{"formula": "Ir2B", "sg": "P63/mmc", "xc": "DFT (r2SCAN)", "interband imaginary permittivity ε″ at 0.5 eV": 41, "interband imaginary permittivity ε″ at 0.75 eV": 21, "interband imaginary permittivity ε″ at 1 eV": 26, "interband imaginary permittivity ε″ at 1.25 eV": 25, "interband imaginary permittivity ε″ at 1.5 eV": 21, "interband imaginary permittivity ε″ at 2 eV": 23}
{"formula": "BaAsSe2", "sg": "C2", "xc": "r2SCAN+rVV10 shifted to the HSE06 gap", "calculated absorption threshold measured from the band-gap energy [eV]": 0.07, "optical absorption edge at 10 μm⁻¹ (direct transitions only) [eV]": 2.42, "ideal solar conversion efficiency of a 0.5 micron thick PV cell without phonon-assisted absorption [%]": 21.6}
{"formula": "FeB-type YNi", "xc": "DFT (r2SCAN)", "D(EF) [per eV per atom]": 0.70}
{"formula": "KNaMgTe2", "sg": "I-4m2", "xc": "DFT-PBEsol", "me* [m₀]": 0.20}
{"formula": "MnNiAs", "sg": "F-43m", "xc": "r2SCAN + SOC", "orbital moment per Mn atom (M ∥ a) [μ_B]": 0.012, "orbital moment per Ni atom (M ∥ a) [μ_B]": 0.004}
{"formula": "HfNbN", "sg": "P3m1", "xc": "DFT (r2SCAN)", "average net Bader charge per Hf atom [e]": 1.44, "average net Bader charge per Nb atom [e]": 0.42, "average net Bader charge per N atom [e]": -1.85}
{"formula": "Ba3SrTa2O9", "sg": "P-3m1", "case": "-1.2% biaxial strain in the (10-10) plane", "xc": "DFT-PBEsol", "lowest zone-center optical phonon frequency (negative if imaginary) [cm⁻¹]": -117.6}
{"formula": "KTlTeSe4", "sg": "Cm", "case": "(001) biaxial strain, ε = +1.6%", "xc": "hybrid DFT (HSE06)", "calculated band gap [eV]": 1.4}